DFT results

Ca2MnAs2 (#72) by r2SCAN => phonon entropy S_ph(50 K) 17.0 J/(mol K), phonon entropy S_ph(100 K) 58.0 J/(mol K), phonon entropy S_ph(200 K) 126.5 J/(mol K), phonon entropy S_ph(298 K) 172.0 J/(mol K), phonon entropy S_ph(600 K) 257.0 J/(mol K), phonon entropy S_ph(1000 K) 320.0 J/(mol K)
Y4MnOSe6 (P63mc) by r2SCAN => phonon entropy S_ph(50 K) 56 J/(mol K), phonon entropy S_ph(100 K) 163 J/(mol K), phonon entropy S_ph(200 K) 329 J/(mol K), phonon entropy S_ph(298 K) 438 J/(mol K), phonon entropy S_ph(600 K) 641 J/(mol K), phonon entropy S_ph(1000 K) 792 J/(mol K)
Ce2N2Se (#164) by r2SCAN => phonon entropy S_ph(50 K) 11.0 J/(mol K), phonon entropy S_ph(100 K) 41.0 J/(mol K), phonon entropy S_ph(200 K) 95.5 J/(mol K), phonon entropy S_ph(298 K) 136.5 J/(mol K), phonon entropy S_ph(600 K) 217.0 J/(mol K), phonon entropy S_ph(1000 K) 279.5 J/(mol K)
MnP4O11 (#14) by r2SCAN+U => phonon entropy S_ph(50 K) 24 J/(mol K), phonon entropy S_ph(100 K) 75 J/(mol K), phonon entropy S_ph(200 K) 176 J/(mol K), phonon entropy S_ph(298 K) 266 J/(mol K), phonon entropy S_ph(600 K) 470 J/(mol K), phonon entropy S_ph(1000 K) 653 J/(mol K)
Rb2CuCl3 (#62) by r2SCAN+rVV10 => phonon entropy S_ph(50 K) 43.8 J/(mol K), phonon entropy S_ph(100 K) 109.8 J/(mol K), phonon entropy S_ph(200 K) 199.8 J/(mol K), phonon entropy S_ph(298 K) 256.8 J/(mol K), phonon entropy S_ph(600 K) 359.4 J/(mol K), phonon entropy S_ph(1000 K) 435.6 J/(mol K)
Ca3In2P4 (#58) by r2SCAN => phonon entropy S_ph(50 K) 26.1 J/(mol K), phonon entropy S_ph(100 K) 89.1 J/(mol K), phonon entropy S_ph(200 K) 201.6 J/(mol K), phonon entropy S_ph(298 K) 280.8 J/(mol K), phonon entropy S_ph(600 K) 431.1 J/(mol K), phonon entropy S_ph(1000 K) 544.5 J/(mol K)
silver gallium diselenide (AgGaSe2) (#115) by r2SCAN+rVV10 => phonon entropy S_ph(50 K) 32.8 J/(mol K), phonon entropy S_ph(100 K) 71.2 J/(mol K), phonon entropy S_ph(200 K) 127.6 J/(mol K), phonon entropy S_ph(298 K) 164.8 J/(mol K), phonon entropy S_ph(600 K) 232.8 J/(mol K), phonon entropy S_ph(1000 K) 283.6 J/(mol K); vs measured: AgGaSe2 (I-42d): standard entropy 159.6 J/(mol K) (298 K, EMF)
LiBaZr2F11 (#87) by r2SCAN => phonon entropy S_ph(50 K) 27 J/(mol K), phonon entropy S_ph(100 K) 92 J/(mol K), phonon entropy S_ph(200 K) 232 J/(mol K), phonon entropy S_ph(298 K) 348 J/(mol K), phonon entropy S_ph(600 K) 585 J/(mol K), phonon entropy S_ph(1000 K) 770 J/(mol K)